Computed values

1. rhombohedral ZnSnP2 in R3m: PBEsol (remark: doubtful: it relaxed to a cell whose proportions differ from the given one's by over 8%) cell volume (hexagonal axes) 267.3 Å³, number of formula units Z 3
2. orthorhombic Mg2BiN3 in Cmc2_1: r²SCAN unit cell volume (Z = 4) 345.9 Å³
3. LiCu2PS4 in Pmn21: r²SCAN unit-cell volume (16 atoms) 303.5 Å³
4. Sr2IrO4 in I4/mmm: PBEsol (remark: doubtful) volume of the conventional unit cell (14 atoms) 190.1 Å³
5. triclinic Ba3B6SnGeO16 in P1: PBEsol volume of the unit cell 328.7 Å³, number of formula units Z 1, volume per atom 12.17 Å³
6. In4AsS3 in I4/mmm: r²SCAN unit cell volume (Z = 2) 357.9 Å³
7. La2Pd6Al in R-3m: r²SCAN cell volume V (hexagonal axes, 27 atoms) 515.9 Å³, volume per atom 19.11 Å³
8. cubic SrCa3Cu in Pm-3m: r²SCAN volume of the conventional unit cell (5 atoms) 193.2 Å³
9. rhombohedral Sc2Si3Ge in R-3m: HSE06 cell volume V (hexagonal axes) 302.4 Å³, number of formula units Z 3
10. rhombohedral Zn2SSe in R3m: Stillinger-Weber (force field) unit cell volume (hexagonal axes, 12 atoms) 257.1 Å³
11. monoclinic Rb6GaAlO6 in Cm: PBE volume of the unit cell 581.1 Å³, number of atoms in the cell 28
12. tetragonal Ti2TaSi2 in P4/mbm: r²SCAN unit-cell volume 152.0 Å³, number of atoms in the cell 10, volume per atom 15.20 Å³